With the RPA on the spins' coupling (on r2SCAN+U's orbitals), we obtain for double perovskite strontium copper tellurate (remark: too small to rank the orders) a RPA energy difference ΔE = E(AFM) − E(FM) of -4 meV per magnetic atom.